Simulation summary

We ran r2SCAN on tetragonal K$_3$TcH$_8$ [I-42m, #121] and found that its formation energy is -0.31 eV per atom.

When holes in orthorhombic SiSeS [Ima2, #46] is calculated with HSE06+SOC, the Seebeck coefficient at 300 K (doping 1e+18 per cm³) is 634 μV/K, the Seebeck coefficient at 300 K (doping 1e+19 per cm³) is 437 μV/K, the Seebeck coefficient at 300 K (doping 1e+20 per cm³) is 248 μV/K and the Seebeck coefficient at 300 K (doping 1e+21 per cm³) is 86 μV/K.

When monoclinic Ag$_2$MoI$_4$O$_{14}$ [C2/c, #15] is calculated with LDA, the calculated least direct gap is 1.52 eV.

We ran the study of a defect (r²SCAN, along one configuration coordinate) on the Pd$_{Bi}$ defect in orthorhombic Bi$_2$MoO$_6$ [Aea2, #41] and found that its width of the defect's emission band at half its height, at 300 K is 0.60 eV and its defect's Huang-Rhys factor is 11.1.

We ran a learned potential on amorphous Si63Ta30Y7 oxide and found that its density is 3.887 g/cm³, its number density is 65.046 atoms/nm³ and its mean coordination of the cations is 4.535.

When cubic La$_3$CSn [Pm-3m, #221] is calculated with MS1, the density of states within about 0.2 eV of the Fermi level is 0.474 states/eV per atom.

When BiCuIrO6 [Pc] is calculated with r²SCAN+U, the magnetic moment is 0.00 μB per atom.

When monoclinic BaLa$_4$Se$_5$ [C2/m, #12] is calculated with r²SCAN+rVV10 (remark: metallic, and in good metals electrons carry most of the heat), the bulk over shear modulus is 1.96, the longitudinal sound speed is 4.28 km/s, the transverse sound speed is 2.36 km/s, the mean sound speed is 2.63 km/s, the Debye temperature is 254 K and the minimum lattice thermal conductivity is 0.53 W/(m K).

We ran HSE06 on monoclinic Sr$_3$Ga$_2$P$_4$ [C2/c, #15] and found that its calculated least direct gap is 1.87 eV and its calculated band gap with spin-orbit coupling is 1.78 eV.

We ran PBEsol on monoclinic Ag$_2$HgSnS$_3$Se [Cm, #8] and found that its bulk modulus is 58 GPa.

We ran HSE06 on tetragonal CsLiZnTe$_2$ [I-4m2, #119] and found that its calculated smallest direct gap is 2.404 eV.

We ran r2SCAN on tetragonal LiCuO [I4/mmm, #139] and found that its density is 4.23 g/cm³ and its energy above competing phases is -2 meV/atom.

We ran r²SCAN+rVV10 on monoclinic RbGeH$_2$ [C2, #5] and found that its electron density of states mass is 0.68 m_e, its effective density of conduction states at 300 K is 1.4e+19 per cm³, its distance to the next conduction band is 0.68 eV, its hole mass is 2.6 m_e, its hole density of states mass is 3.2 m_e and its effective density of valence states at 300 K is 1.4e+20 per cm³.

We ran r2SCAN on AlVO4 [I-4] and found that its field gradient Vzz (Al) is 0.00 ×10²¹ V/m², its field gradient Vzz (V) is -0.127 ×10²¹ V/m², its field gradient's asymmetry (V) is 0.00, its quadrupole coupling size (V) is 0.160 MHz, its highest NQR line (V) is 0.034 MHz and its field gradient Vzz (O) is 4.22 ×10²¹ V/m².

We ran r2SCAN on CuNb13O33 [C2/m] and found that its electron density of states mass is 1.7 m_e, its effective density of conduction states at 300 K is 5.4e+19 per cm³, its distance to the next conduction band is 0.13 eV, its hole mass is 5.2 m_e, its hole density of states mass is 5.2 m_e and its effective density of valence states at 300 K is 2.9e+20 per cm³.

When tetragonal Zr$_3$Pd$_{12}$Al [P4/mmm, #123] is calculated with r2SCAN, the interband ε2 (0.5 eV) is 17, the interband ε2 (0.75 eV) is 18, the interband ε2 (1 eV) is 14, the interband ε2 (1.25 eV) is 20, the interband ε2 (1.5 eV) is 29 and the interband ε2 (2 eV) is 45.

We ran r2SCAN on the (001) surface of Sr6Sc2Al4O15 [C2] (ending in half a plane of Sr over O) and found that its mean surface energy is 1.19 J/m², its filled surface states above valence top is 0.60 eV and its mean tensile surface stress averaged over directions is -0.5 N/m.

When monoclinic Bi$_4$MnSe$_7$ [C2/m, #12] is calculated with HSE06, the calculated least direct gap is 1.35 eV.

We ran r2SCAN on cubic Ca$_2$Sb$_2$O$_7$ [Fd-3m, #227] (at 600 K) and found that its frequency below which heat is carried (50%) is 82 cm-1 and its frequency below which heat is carried (90%) is 254 cm-1.

We ran PBE0 on triclinic Ba$_7$Ca$_8$Be(O$_2$)$_{16}$ [P1, #1] (no spin) and found that its volume is 14.7 Å³ per atom.

We ran r2SCAN on orthorhombic YNi$_2$Zn$_5$ [Immm, #71] and found that its absorption of a small sphere in water (400 to 700 nm) is 19 μm²/μm³ and its absorption of a small sphere in water (700 to 1350 nm) is 3.1 μm²/μm³.

We ran r2SCAN on orthorhombic NbVP [Pnma, #62] and found that its superconducting gap is 0.50 meV, its gap spread is 32 %, its London penetration depth is 59 nm, its coherence length is 110 nm, its Sommerfeld coefficient with phonon enhancement is 6.5 mJ/(K² mol of formula units) and its states of both spins at Fermi level is 0.59 per eV per atom.

When CrFe8 [I4/mmm] is calculated with r2SCAN, the magnetisation is 1.95 T and the spin polarisation at Fermi level is -11 %.

When F vacancy in CaCuSF [P4/nmm] is calculated with HSE06, the transition level above valence band (+1/0) is 2.11 eV and the transition level below conduction band (+1/0) is 0.78 eV.

When hexagonal BaAgBi [P6$_3$/mmc, #194] is calculated with r2SCAN, the lowest optical phonon at the zone centre (negative if imaginary) is 39.11 cm⁻¹.

When TiO2-II [Pbcn] is calculated with r2SCAN, the longest distance from O to its first shell of neighbours is 2.096 Å.

We ran r²SCAN+rVV10 on trigonal MnPd$_2$O$_6$ [P-31m, #162] and found that its hole mass (in the ab plane) is 2.8 m_e and its hole mass (along c) is 4.0 m_e.

When monoclinic Sc$_3$Ag$_3$Te$_2$Se$_4$ [C2/m, #12] is calculated with PBEsol (remark: doubtful: the gap is so narrow that the bands may be inverted), the hole mass (harmonic mean over directions) is 0.219 m_e.

We ran r²SCAN and HSE06 on orthorhombic TlCu$_2$O$_2$ [Imma, #74] and found that its electronic permittivity is 7.09, its ionic permittivity is 6.26, its refractive index is 2.66, its birefringence is 0.345, its reflectance below the gap is 0.206 and its electronic polarisability is 12.0 Å³ per formula unit.

When monoclinic Li$_3$MnPdO$_6$ [C2, #5] is calculated with r2SCAN, the magnetisation is 0.22 T and the spin polarisation at Fermi level is 99 %.

We ran HSE06 on Zn substituting for Al (site 2 of 2) in InGaAlSb3 [Pm] (1 in 4) and found that its calculated widest gap near the Fermi level is 0.747 eV and its calculated gap between filled and empty levels is 0.000 eV.

We ran r²SCAN+U on triclinic La$_4$FeGa$_3$O$_{12}$ [P-1, #2] and found that its elastic constant (C11) is 270 GPa, its elastic constant (C12) is 122 GPa, its elastic constant (C13) is 155 GPa, its elastic constant (C22) is 324 GPa, its elastic constant (C23) is 131 GPa and its elastic constant (C33) is 254 GPa.